Computed values

Within SOGGA, a substitutional calcium impurity at the scandium site (Ca_Sc) in scandium iridium oxide Sc₃IrO₆ [R3̄] (substitution level 1/12) is found to have a calculated largest energy gap near the Fermi level of 1.857 eV and a calculated ε(lowest unoccupied) − ε(highest occupied) of 0.000 eV. Ti₅B₂Se [I4/mcm] was studied in r²SCAN, where its plasma frequency equals 2.01 eV, its root mean square (RMS) electron velocity on the Fermi surface equals 1.76 ×10⁵ m/s, its ρ0λ product equals 24.0 ×10⁻¹⁶ Ω m², its lowest Drude plasma frequency equals 1.74 eV, its largest principal plasma frequency equals 2.13 eV and its product of resistivity and electron mean free path along the most favourable axis equals 21.7 ×10⁻¹⁶ Ω m². the Ta-Fe-Ir compound TaFe₄Ir [F4̄3m] was studied in HSE, where its calculated energy band gap equals 0.00 eV. Within r²SCAN, the calcium ytterbium oxide Ca₅YbO₆ [C2/m] is found to have a calculated energy band gap of 0.00 eV. RbGaSbH [P3m1] was studied in GGA-PBEsol, where its Debye characteristic temperature from elastic data equals 219.4 K. Within HSE06+BSE, PtN₂O₂ [R3̄m] (at 2 GPa) is found to have an EX (lowest bright state) of 3.333 eV and a real part of the complex refractive index at 589 nm with excitonic effects of 2.449. Within r²SCAN, the Sr-Mg-Zn compound SrMg₆Zn₆ [Immm] is found to have a nearest-neighbour Zn–Zn distance of 2.69 Å, a closest Mg–Zn contact distance of 2.80 Å, a nearest-neighbour Mg–Mg distance of 2.85 Å and a closest Sr–Mg contact distance of 3.31 Å. Within r²SCAN, CsCl-type uranium monoantimonide is found to have a total magnetic moment per atom of 1.51 μ_B/atom. Zr₄CSb₂N [P3̄m1] was studied in r²SCAN, where its Vzz(C) equals 0.12 ×10²¹ V/m², its η of the EFG at C equals 0.00, its Vzz(Sb) equals -15.7 ×10²¹ V/m², its η of the EFG at Sb equals 0.00, its abs(CQ) for Sb equals 206 MHz and its maximum antimony nuclear quadrupole resonance (NQR) frequency equals 61.7 MHz. the Ta-Rh-Pt-Cu compound TaRhPtCu [I4̄m2] was studied in r²SCAN, where its closest Rh–Cu contact distance equals 2.71 Å, its closest Ta–Pt contact distance equals 2.71 Å and its closest Ta–Rh contact distance equals 2.71 Å. TiVCrMn [P4mm] was studied in GGA-PBEsol, where its Debye characteristic temperature from elastic data equals 492.8 K. the calcium zinc phosphide Ca₂ZnP [Amm2] was studied in r²SCAN, where its unscreened plasma energy of the conduction electrons equals 2.64 eV, its lowest bare plasma energy over all polarisations equals 0.84 eV, its energy of the lowest plasmon mode equals 13.45 eV, its fraction of incident sunlight absorbed by an opaque specimen equals 60 %, its fraction of daylight transmitted by a 10-nm-thick film equals 30 % and its hyperbolic bandwidth equals 1.03 eV.